Calculated properties

According to DFT-HSE06, trigonal BaSb2O6 (space group P-31m) has a cell volume of 141.9 Å³, a number of atoms in the cell of 9 and a volume per atom of 15.77 Å³.